With HSE06 hybrid DFT, we obtain for Ag8Zr (I4/mmm) a formation energy per atom of 0.1 eV atom⁻¹.